Computed values

Crystal  Symmetry  Theory  Result
NdCdPO  R-3m  r²SCAN  mean net atomic charge of Nd from Bader analysis 2.07 e; mean net atomic charge of Cd from Bader analysis 0.58 e; mean net atomic charge of P from Bader analysis -1.23 e; mean net atomic charge of O from Bader analysis -1.41 e
Ca2Ag  P-62m  r²SCAN  mean net atomic charge of Ca from Bader analysis 1.23 e; mean net atomic charge of Ag from Bader analysis -2.47 e
LaMgInGe2  P3m1  r²SCAN  mean net atomic charge of La from Bader analysis 1.54 e; mean net atomic charge of Mg from Bader analysis 1.54 e; mean net atomic charge of In from Bader analysis 0.19 e; mean net atomic charge of Ge from Bader analysis -1.63 e
Ti2InSb3  P-4m2  r²SCAN  mean net atomic charge of Ti from Bader analysis 1.24 e; mean net atomic charge of In from Bader analysis -0.05 e; mean net atomic charge of Sb from Bader analysis -0.81 e
CsBi3S5  Pnma  r2SCAN+rVV10  mean net atomic charge of Cs from Bader analysis 0.82 e; mean net atomic charge of Bi from Bader analysis 1.35 e; mean net atomic charge of S from Bader analysis -0.98 e
La5AgSi2  I4/mcm  r²SCAN  mean net atomic charge of La from Bader analysis 1.00 e; mean net atomic charge of Ag from Bader analysis -1.76 e; mean net atomic charge of Si from Bader analysis -1.63 e
La2MnNi9  Cmmm  r²SCAN  mean net atomic charge of La from Bader analysis 1.42 e; mean net atomic charge of Mn from Bader analysis 0.42 e; mean net atomic charge of Ni from Bader analysis -0.36 e
Bi3ScO6  R-3  r²SCAN  mean net atomic charge of Bi from Bader analysis 1.90 e; mean net atomic charge of Sc from Bader analysis 2.10 e; mean net atomic charge of O from Bader analysis -1.30 e
CaAg2Sn3  Immm  r²SCAN  mean net atomic charge of Ca from Bader analysis 1.39 e; mean net atomic charge of Ag from Bader analysis -0.54 e; mean net atomic charge of Sn from Bader analysis -0.11 e
Nb3Rh4Cu  Pmma  r²SCAN  mean net atomic charge of Nb from Bader analysis 1.16 e; mean net atomic charge of Rh from Bader analysis -0.86 e; mean net atomic charge of Cu from Bader analysis -0.07 e
NaGe3P3  Pmc21  r²SCAN  mean net atomic charge of Na from Bader analysis 0.85 e; mean net atomic charge of Ge from Bader analysis 0.47 e; mean net atomic charge of P from Bader analysis -0.76 e
Na2MnSe3  C2/m  r²SCAN  mean net atomic charge of Na from Bader analysis 0.85 e; mean net atomic charge of Mn from Bader analysis 1.20 e; mean net atomic charge of Se from Bader analysis -0.96 e
Sr7H12At2  P-6  r²SCAN  mean net atomic charge of Sr from Bader analysis 1.50 e; mean net atomic charge of H from Bader analysis -0.75 e; mean net atomic charge of At from Bader analysis -0.75 e
zinc-blende BeSe  F-43m  r²SCAN  mean net atomic charge of Be from Bader analysis 1.64 e; mean net atomic charge of Se from Bader analysis -1.64 e
LaMg4Ni  Pmma  r²SCAN  mean net atomic charge of La from Bader analysis 1.00 e; mean net atomic charge of Mg from Bader analysis 0.74 e; mean net atomic charge of Ni from Bader analysis -3.95 e
Mg2Ir3Sn  R-3m  r²SCAN  mean net atomic charge of Mg from Bader analysis 1.64 e; mean net atomic charge of Ir from Bader analysis -1.27 e; mean net atomic charge of Sn from Bader analysis 0.53 e
TiMoB4  Immm  r²SCAN  mean net atomic charge of Ti from Bader analysis 1.54 e; mean net atomic charge of Mo from Bader analysis 0.99 e; mean net atomic charge of B from Bader analysis -0.63 e
K2Ni3Se4  Fddd  r²SCAN  mean net atomic charge of K from Bader analysis 0.82 e; mean net atomic charge of Ni from Bader analysis 0.31 e; mean net atomic charge of Se from Bader analysis -0.64 e
Ir2FeSi  P4/mmm  r²SCAN  mean net atomic charge of Ir from Bader analysis -1.22 e; mean net atomic charge of Fe from Bader analysis 0.74 e; mean net atomic charge of Si from Bader analysis 1.69 e
Bi4Au3O12  Im-3  r²SCAN  mean net atomic charge of Bi from Bader analysis 2.19 e; mean net atomic charge of Au from Bader analysis 1.21 e; mean net atomic charge of O from Bader analysis -1.03 e
La2TaRh3As4  P-4m2  r²SCAN  mean net atomic charge of La from Bader analysis 1.57 e; mean net atomic charge of Ta from Bader analysis 1.08 e; mean net atomic charge of Rh from Bader analysis -0.63 e; mean net atomic charge of As from Bader analysis -0.58 e
La8Ir4Au  R-3m  r²SCAN  mean net atomic charge of La from Bader analysis 1.19 e; mean net atomic charge of Ir from Bader analysis -2.02 e; mean net atomic charge of Au from Bader analysis -1.42 e
BSe2  P21/c  r2SCAN+rVV10  mean net atomic charge of B from Bader analysis 1.06 e; mean net atomic charge of Se from Bader analysis -0.53 e
NbCrB3  Cmcm  r²SCAN  mean net atomic charge of Nb from Bader analysis 1.45 e; mean net atomic charge of Cr from Bader analysis 0.90 e; mean net atomic charge of B from Bader analysis -0.78 e